Calculated properties

Calculations on Zr<sub>2</sub>CS (R-3m) with r2SCAN yield a net magnetic moment per f.u. of 0.00 Bohr magnetons.